Formula  Symmetry  System  lab value  Method  Remark  Result
ordered Ga0.875Al0.125Sb  Pmm2  -  -  HSE12s  -  computed largest energy gap near the Fermi level 0.925 eV; computed gap between the highest occupied and lowest unoccupied levels 0.925 eV
AlBr4  P-1  neutral H interstitial, 30-atom cell  -  HSE06+D3(BJ)  -  computed largest energy gap near the Fermi level 3.355 eV; computed gap between the highest occupied and lowest unoccupied levels 3.355 eV; cell spin magnetic moment 1 Bohr magnetons
Cs2Rb2HgBi2  R-3m  Sb substituting for Bi, 12.5% Sb  -  GW (G0W0@r²SCAN)  -  computed largest energy gap near the Fermi level 1.070 eV; computed gap between the highest occupied and lowest unoccupied levels 1.070 eV
wakefieldite (YVO4)  -  Ta_V, 1 in every 6 substituted  undoped YVO4 (I41/amd): band gap 3.8 eV  hybrid DFT (HSE06)  -  computed largest energy gap near the Fermi level 4.579 eV; computed gap between the highest occupied and lowest unoccupied levels 4.579 eV
KIBr6  C2/m  Rb substituting for K, 1 in 4  -  hybrid DFT (HSE06)  -  computed largest energy gap near the Fermi level 2.323 eV; computed gap between the highest occupied and lowest unoccupied levels 2.323 eV
CrVO4-type InPO4  Cmcm  Pb substituting for In, 1 in 8  undoped InPO4 (orthorhombic, Cmcm): band gap 4.5 eV  hybrid DFT (HSE06)  -  computed largest energy gap near the Fermi level 2.127 eV; computed gap between the highest occupied and lowest unoccupied levels 0.990 eV; cell spin magnetic moment 1 Bohr magnetons; largest local spin magnetic moment μ_spin 0.236 Bohr magnetons
chalcopyrite CuBSe2  -  -  -  WC  -  computed largest energy gap near the Fermi level 1.589 eV; computed gap between the highest occupied and lowest unoccupied levels 1.589 eV
K2Na2ThO4  C2/m  -  -  DD-RSH-CAM  -  computed largest energy gap near the Fermi level 5.295 eV; computed gap between the highest occupied and lowest unoccupied levels 5.295 eV
La2NiGeO6  C2/m  V_La^{×}, 30 atoms per supercell  -  hybrid DFT (HSE06)  not the ground state  computed largest energy gap near the Fermi level 0.947 eV; computed gap between the highest occupied and lowest unoccupied levels 0.947 eV; cell spin magnetic moment 3 Bohr magnetons; largest local spin magnetic moment μ_spin 1.099 Bohr magnetons
ordered In0.25Ga0.75As0.375Sb0.625  Fmm2  -  -  hybrid DFT (HSE06)  -  computed largest energy gap near the Fermi level 0.451 eV; computed gap between the highest occupied and lowest unoccupied levels 0.451 eV
W2VReS8  Pmm2  neutral vanadium-on-tungsten antisite (site 1 of 2), 24 atoms per supercell  -  r²SCAN+D3(BJ)  -  computed largest energy gap near the Fermi level 0.246 eV; computed gap between the highest occupied and lowest unoccupied levels 0.000 eV
GeBrAt  P3m1  Te_At, 1 in every 9 substituted  -  DFT (r2SCAN)  -  computed largest energy gap near the Fermi level 1.873 eV; computed gap between the highest occupied and lowest unoccupied levels 0.000 eV